Simulation summary

Calculations on BiIn3S6 (bismuth indium sulfide) (P21/m) with evGW@r²SCAN yield a calculated VBM–CBM gap of 2.69 eV.